First-principles data

Ru<sub>2</sub>CrGa (space group Fm-3m)
functional: DFT (r2SCAN)
average volume per atom: 13.2 Å³/atom

Ag<sub>6</sub>Si (space group C2/m)
functional: MACE-MPA-0 (machine-learned potential)
shear modulus (VRH average): 18.32 GPa
Young's modulus E in the Hill approximation: 51.33 GPa
Hill-averaged Poisson ratio: 0.401
speed of sound (longitudinal, polycrystalline): 3.471 km s⁻¹
shear sound speed (polycrystalline): 1.411 km s⁻¹
Debye temperature from elastic constants: 183.5 K

IrNi (space group P4/mmm)
functional: MVS
calculated bandgap energy: 0.00 eV

Na<sub>3</sub>Mn<sub>2</sub>SbO<sub>6</sub> (space group C2/m)
functional: r2SCAN+U
compression modulus: 101 GPa

Pb<sub>2</sub>CuPaS<sub>5</sub> (space group Cmc2<sub>1</sub>)
functional: DFT (r2SCAN)
r²SCAN bandgap excluding SOC: 0.89 eV

Pd<sub>5</sub>PbSb (space group P4/mmm), Sb-121 Mossbauer data
functional: DFT (r2SCAN)
Sb isomer shift relative to InSb: 1.94 mm/s
electric quadrupole interaction parameter eQV_zz for antimony: 0.97 mm/s
principal component of the electric field gradient at the antimony site: -2.22 ×10²¹ V/m²
asymmetry parameter of the electric field gradient at Sb: 0.00

BaCuSn<sub>3</sub> (space group I4mm)
functional: DFT (r2SCAN)
Ba 5d PDOS at E<sub>F</sub> (states/eV/Ba atom): 0.15
Cu 3d PDOS at E<sub>F</sub> (states/eV/Cu atom): 0.064
Sn 5s PDOS at E<sub>F</sub> (states/eV/Sn atom): 0.052
Sn 5p PDOS at E<sub>F</sub> (states/eV/Sn atom): 0.26

Hf<sub>10</sub>Ga<sub>6</sub>N (space group P-31m)
functional: DFT (r2SCAN)
(ρλ)_max (worst transport axis): 26.6 ×10⁻¹⁶ Ω m²

α-ZnP2O6 (space group C2/c), interstitial Zn, in the growth that favours it most
functional: r2SCAN with HSE06 band edges
remark: further charges may be stable
energy of formation for net charge +2 with the electron chemical potential at the VBM: -5.51 eV
energy of formation for net charge 0 with the electron chemical potential at the VBM: 4.78 eV

AlZrSiN (space group P63mc), on the lattice of AlTiSiN
functional: DFT (PBEsol)
ρ<sub>ph</sub>(300 K) in the ab plane: 34.57 uOhm cm
ρ<sub>ph</sub>(300 K) along c: 89.21 uOhm cm
λ<sub>ep</sub>: 0.875
electronic mean free path at room temperature: 2.745 nm

zircon (ZrSiO<sub>4</sub>), vacancy–H complex (V<sub>O</sub>–H<sub>i</sub>)
functional: hybrid DFT (HSE06)
metastable charge-state transition level (3+/2+) referenced to the VBM: 4.04 eV
metastable charge-state transition level (3+/2+) under the CBM: 2.41 eV
metastable charge-state transition level (0/1-) referenced to the VBM: 5.33 eV
metastable charge-state transition level (0/1-) under the CBM: 1.12 eV

Lu<sub>2</sub>WO<sub>6</sub> (space group P2/c), small electron polaron
functional: DFT (r2SCAN)
polaron binding energy: 0.65 eV
energy level below the conduction band minimum: 1.56 eV
lattice distortion energy: 0.91 eV
hopping barrier: 0.28 eV

Rb3Fe2I8 (space group P1)
functional: r2SCAN+U+rVV10
average volume per atom: 44.0 Å³/atom

BaCaMgAs<sub>2</sub> (space group Cmc2<sub>1</sub>), at 600 K
functional: r2SCAN+rVV10
Λ<sub>median</sub> of heat-carrying phonons: 13 nm
median v<sub>g</sub> (heat carriers): 2.2 km s⁻¹
thermal-conductivity-weighted median phonon lifetime: 5.5 ps

KSe3 (space group C2), holes
functional: HSE06 + SOC
S at carrier concentration 1e+18 cm⁻³ and T = 300 K: 480 μV/K
S at carrier concentration 1e+19 cm⁻³ and T = 300 K: 285 μV/K
S at carrier concentration 1e+20 cm⁻³ and T = 300 K: 118 μV/K
S at carrier concentration 1e+21 cm⁻³ and T = 300 K: 42 μV/K

Im-3m Cr(100) on Fm-3m PbS(100)
functional: r2SCAN+rVV10
minimum distance across the interface d<sub>min</sub>: 2.32 Å

La2Pd3PtSn2 (space group P3m1), 119Sn Mössbauer spectrum
functional: DFT (r2SCAN)
mean isomer shift δ with respect to CaSnO<sub>3</sub> or SnO<sub>2</sub>: 1.65 mm/s

Y<sub>2</sub>Ir<sub>2</sub>Cu (space group Immm)
functional: DFT (r2SCAN)
DOS at the Fermi level (SOC included): 0.61 per eV per atom
cohesion energy calculated with SO coupling: 5.67 eV atom⁻¹

NbW<sub>3</sub>Mo<sub>2</sub> (space group Imma)
functional: DFT (r2SCAN)
optical reflectivity R at 450 nm: 55 %
optical reflectivity R at 550 nm: 55 %
optical reflectivity R at 633 nm: 59 %
optical reflectivity R at 650 nm: 60 %

Pb<sub>3</sub>P<sub>4</sub>O<sub>13</sub> (space group P-1), at 300 K
functional: DFT (r2SCAN)
upper cut-off frequency enclosing 50% of the integrated spectral thermal conductivity κ(ω) for 100 nm grains: 34 cm^-1
upper cut-off frequency enclosing 90% of the integrated spectral thermal conductivity κ(ω) for 100 nm grains: 466 cm^-1

SrTb<sub>2</sub>O<sub>4</sub> (space group Pnma)
functional: DFT (r2SCAN)
ratio of bulk to shear moduli (K/G): 1.76
speed of sound (longitudinal): 5.23 km s⁻¹
transverse sound velocity: 2.97 km s⁻¹
mean sound velocity v<sub>m</sub>: 3.30 km s⁻¹
Debye temperature T<sub>D</sub>: 401 K
glass limit of κ<sub>lat</sub>: 1.0 W/m·K

K<sub>2</sub>SeS<sub>4</sub> (space group C2/c)
functional: DFT (r2SCAN)
average volume per atom: 30.2 Å³/atom

LaAsS<sub>3</sub> (space group P2<sub>1</sub>/m)
functional: DFT (r2SCAN)
formation energy per atom: -1.36 eV atom⁻¹

La<sub>5</sub>Au (space group P4/mmm)
functional: DFT (r2SCAN)
(ρλ)_max (worst transport axis): 45.9 ×10⁻¹⁶ Ω m²

amorphous Ge<sub>0.49</sub>Te<sub>0.32</sub>Se<sub>0.19</sub>
functional: r2SCAN+rVV10
remark: a learned potential made the glass
density: 5.271 g cm⁻³
modulus of elasticity in tension: 29.215 GPa
CN_avg: 2.997
average bond distance: 2.631 Å
ΔE<sub>f</sub>: -0.002 eV atom⁻¹

RbNaCeF<sub>6</sub> (space group P-31c)
functional: hybrid DFT (HSE06)
calculated bandgap energy: 5.52 eV

YCoGe (space group Pnma)
functional: DFT (PBEsol)
shear modulus G: 60 GPa
modulus of elasticity in tension: 155 GPa

amorphous Sb<sub>0.33</sub>Te<sub>0.31</sub>Si<sub>0.25</sub>Se<sub>0.11</sub>
functional: DFT (r2SCAN)
remark: a learned potential made the glass
ε(0): 21.950

AsSeI (space group P2<sub>1</sub>/c), n-type carriers
functional: HSE06 + SOC
S at carrier concentration 1e+18 cm⁻³ and T = 900 K: -671 μV/K
S at carrier concentration 1e+19 cm⁻³ and T = 900 K: -473 μV/K
S at carrier concentration 1e+20 cm⁻³ and T = 900 K: -280 μV/K
S at carrier concentration 1e+21 cm⁻³ and T = 900 K: -112 μV/K

Heusler NdAu2In
functional: DFT (r2SCAN)
optical reflectivity R at 450 nm: 42 %
optical reflectivity R at 550 nm: 69 %
optical reflectivity R at 633 nm: 77 %
optical reflectivity R at 650 nm: 78 %

Y<sub>2</sub>Co<sub>3</sub>Si (space group R-3m)
functional: DFT (r2SCAN)
total magnetic moment per atom: 0.46 μB per atom

YNiGe (space group P4/nmm)
functional: rSCAN
calculated bandgap energy: 0.00 eV